Calculated properties

We ran r²SCAN+rVV10 on barium magnesium fluoride (space group Cmc2_1, #36) and found that its volume of the unit cell (Z = 4) is 340.6 Å³.

When BaCaF4 (space group I4_1/amd, #141) is calculated with LDA, the conventional cell volume is 367.6 Å³ and the number of formula units Z is 4.

When Ni7Ge3 (space group Cmmm, #65) is calculated with r²SCAN, the unit cell volume is 226.8 Å³ and the number of atoms in the cell is 20.

We ran GGA-PBE on Zn2HfGeO6 (space group R3, #146) and found that its volume of the unit cell (hexagonal axes, Z = 3) is 325.4 Å³.

When Li2LaPd2 (space group Fmmm, #69) is calculated with optB88-vdW, the unit cell volume (20 atoms) is 392.7 Å³ and the volume per atom is 19.63 Å³.

When LuScPt2 (space group Cmcm, #63) is calculated with GGA-PBE, the unit cell volume is 306.7 Å³ and the number of atoms in the cell is 16.

We ran r²SCAN on LaWB4 (space group Cmmm, #65) and found that its unit cell volume (Z = 4) is 278.5 Å³.

We ran PET-OMat-S (machine-learned potential) on Li2Lu2Pd2SnSi (space group R3m, #160) and found that its cell volume (hexagonal axes) is 415.0 Å³, its number of formula units Z is 3 and its volume per atom is 17.29 Å³.

We ran GGA-PBEsol on InB4Sb5 (space group Imm2, #44) and found that its unit cell volume (Z = 2) is 405.7 Å³ and its volume per atom is 20.29 Å³.

We ran r²SCAN on SrPdSi3 (space group P4/nmm, #129) and found that its unit cell volume is 186.1 Å³ and its number of atoms in the cell is 10.

We ran r²SCAN+rVV10 on La2MgSnTe6 (space group P4/nmm) and found that its unit cell volume (80 atoms) is 2475 Å³.

We ran HSE on TlSe-type thallium indium ditelluride and found that its volume of the unit cell is 543.7 Å³ and its number of formula units Z is 4.